Calculated properties

crystal & symmetry & method & result \\
\hline
CoZr3 & Pnma, orthorhombic & r²SCAN & ⟨V_Bader⟩(Zr) 19.7 Å3; ⟨V_Bader⟩(Co) 21.6 Å3 \\
Ga2Ir2MgLa & P-3m1, trigonal & r²SCAN & ⟨V_Bader⟩(La) 21.9 Å3; ⟨V_Bader⟩(Mg) 5.4 Å3; ⟨V_Bader⟩(Ir) 27.8 Å3; ⟨V_Bader⟩(Ga) 15.7 Å3 \\
Cr3Ga & Fm-3m & r²SCAN & ⟨V_Bader⟩(Cr) 12.8 Å3; ⟨V_Bader⟩(Ga) 15.7 Å3 \\
KCoHfSe3 & P21/m & r²SCAN & ⟨V_Bader⟩(K) 21.4 Å3; ⟨V_Bader⟩(Co) 13.6 Å3; ⟨V_Bader⟩(Hf) 13.3 Å3; ⟨V_Bader⟩(Se) 32.7 Å3 \\
Nb4MgS8 & P63/mmc, hexagonal & r²SCAN & ⟨V_Bader⟩(Mg) 5.7 Å3; ⟨V_Bader⟩(Nb) 13.0 Å3; ⟨V_Bader⟩(S) 24.2 Å3 \\
magnesium nitrate & Pca21, orthorhombic & r²SCAN & ⟨V_Bader⟩(Mg) 5.0 Å3; ⟨V_Bader⟩(N) 5.7 Å3; ⟨V_Bader⟩(O) 14.4 Å3 \\
USc2K2Se6 & C2/m, monoclinic & r2SCAN+rVV10 & ⟨V_Bader⟩(K) 22.0 Å3; ⟨V_Bader⟩(Sc) 10.9 Å3; ⟨V_Bader⟩(U) 20.5 Å3; ⟨V_Bader⟩(Se) 37.5 Å3 \\
Ta5Hf & Cmmm, orthorhombic & r²SCAN & ⟨V_Bader⟩(Hf) 15.4 Å3; ⟨V_Bader⟩(Ta) 19.3 Å3 \\